Computed values

According to r2SCAN, monoclinic CrAl24Ga7N32 (Cm) has a cell volume of 1364 Å³ and a number of formula units Z of 2.
At the r2SCAN level, tetragonal In4Pd15Cr (P4/mmm) shows a cell volume of 314.6 Å³ and a number of atoms in the cell of 20.
According to HSE06, monoclinic MoV2TiSi2 (Pm) has a cell volume of 82.55 Å³, a number of atoms in the cell of 6 and a volume per atom of 13.76 Å³.
At the PBEsol level, cubic Bi (Im-3m) shows a cell volume (2 atoms) of 59.90 Å³.
According to r²SCAN+D4, monoclinic Te18Cl2 (C2) has a cell volume of 1377 Å³, a number of formula units Z of 2 and a volume per atom of 34.43 Å³.
At the rVV10 level, tetragonal NiCoHfSi2 (I-4m2) shows a cell volume of 136.9 Å³ and a number of formula units Z of 2.
At the PET-MAD-S 1.6 (machine-learned potential) level, LuIn2Al (P4/mmm) shows a cell volume of 86.55 Å³ and a number of formula units Z of 1.
At the r²SCAN+U level, MgMn2Fe2(PO4)4 (Pm) shows a cell volume (Z = 1) of 289.0 Å³.